Calculated properties

formula & symmetry & method & remark & result \\
\hline
cubic Mg$_3$ZnO$_4$ & Pm$\bar{3}$m & PBEsol & - & unit cell volume 75.58 Å³; number of formula units Z 1 \\
BaCu2GeS4 & P3121 & PBE & - & volume of the unit cell (24 atoms) 530.9 Å³; volume per atom 22.12 Å³ \\
cubic IrRhCdIn & F$\bar{4}$3m & HSE06 & - & volume of the conventional unit cell 261.7 Å³; number of atoms in the cell 16 \\
CaHgSe2 & R-3m & AM05 & - & cell volume (hexagonal axes) 295.4 Å³; number of formula units Z 3; volume per atom 24.62 Å³ \\
rock-salt europium(II) oxide & - & r2SCAN & - & unit cell volume 128.6 Å³; number of formula units Z 4 \\
Ta3In & P4/mmm & SG4 & - & unit cell volume (Z = 1) 73.66 Å³ \\
trigonal AgCu$_2$Al & P$\bar{3}$m1 & r2SCAN & - & unit cell volume 55.68 Å³; number of formula units Z 1; volume per atom 13.92 Å³ \\
orthorhombic Co$_5$In$_6$ & Immm & r2SCAN & - & cell volume (Z = 2) 360.8 Å³; volume per atom 16.40 Å³ \\
tetragonal ordered KTa$_{0.5}$Nb$_{0.5}$O$_3$ & P4mm & HSE06 & - & unit cell volume 128.0 Å³; number of atoms in the cell 10 \\
tetragonal WFe$_3$Si$_2$ & P4/mmm & r2SCAN & - & cell volume V (6 atoms) 66.27 Å³ \\
Ti5MoCN5 & P3m1 & vdW-DF2 & - & conventional cell volume (Z = 1) 124.1 Å³ \\
pyrochlore gadolinium stannate & - & SevenNet-l3i5 (machine-learned potential) & - & volume of the conventional unit cell 1185 Å³; number of atoms in the cell 88 \\
triclinic AgCuAlTe$_3$ & P1 & r2SCAN & - & volume of the conventional unit cell 171.6 Å³; number of atoms in the cell 6 \\
rhombohedral Al$_8$NAs$_4$Sb$_3$ & R3m & PET-OMat-S (machine-learned potential) & - & cell volume V (hexagonal axes) 1162 Å³; number of atoms in the cell 48 \\
tetragonal Co$_4$Fe$_2$InGe & P4/nmm & PET-OMat-S (machine-learned potential) & - & unit cell volume (16 atoms) 200.9 Å³ \\
hexagonal Hf$_2$ReB$_6$ & P6/mmm & r2SCAN & - & unit cell volume 84.69 Å³; number of atoms in the cell 9; volume per atom 9.410 Å³ \\
defect chalcopyrite zinc thiogallate & I$\bar{4}$ & PBEsol+D3(BJ) & - & unit cell volume (14 atoms) 277.4 Å³; volume per atom 19.81 Å³ \\
AlB2-type NbB2 & P6/mmm & PBEsol & - & cell volume (Z = 1) 27.28 Å³ \\
tetragonal Zn$_2$SnSiP$_4$ & I$\bar{4}$ & r²SCAN+D3(BJ)-ATM & - & unit cell volume 327.4 Å³; number of formula units Z 2; volume per atom 20.46 Å³ \\
Sn3AlN & Pm-3m & PBEsol & - & unit-cell volume 103.4 Å³; number of atoms in the cell 5 \\
V6InSb & Pm-3 & HSE06 & - & volume of the unit cell 117.8 Å³; number of formula units Z 1 \\
trigonal WSnTe$_4$ & P3m1 & optB88-vdW & - & volume of the unit cell (Z = 1) 187.3 Å³; volume per atom 31.22 Å³ \\
CdHg2STe2 & C222 & Stillinger-Weber (force field) & doubtful: it relaxed to a cell whose proportions differ from the given one's by over 8% & volume of the conventional unit cell 343.3 Å³; number of atoms in the cell 12 \\
tetragonal CaGd$_4$Pd$_2$Zn & I4/mcm & PBE+U & - & unit cell volume 839.7 Å³; number of atoms in the cell 32 \\